Simulation summary

According to HSE06+SOC, electrons in Ca2MgAsP [Cmc21] has a Seebeck coefficient at 300 K (doping 1e+18 per cm³) of -410 μV/K, a Seebeck coefficient at 300 K (doping 1e+19 per cm³) of -218 μV/K, a Seebeck coefficient at 300 K (doping 1e+20 per cm³) of -71 μV/K and a Seebeck coefficient at 300 K (doping 1e+21 per cm³) of -39 μV/K. According to HSE06+SOC, electrons in Mg3ZnO4 [Pm-3m] has a Seebeck coefficient at 300 K (doping 1e+18 per cm³) of -340 μV/K, a Seebeck coefficient at 300 K (doping 1e+19 per cm³) of -157 μV/K and a Seebeck coefficient at 300 K (doping 1e+20 per cm³) of -43 μV/K.